First-principles data

NaNiSO4F (C2/c, No. 15)
functional: r²SCAN+U
bulk elastic modulus: 75 GPa

SbSBr (Pnma, No. 62)
functional: r²SCAN with spin–orbit coupling
undoped b-axis Seebeck coefficient at 900 K: -860 μV K⁻¹
c-axis Seebeck coefficient α_c (undoped, T = 900 K): -442 μV K⁻¹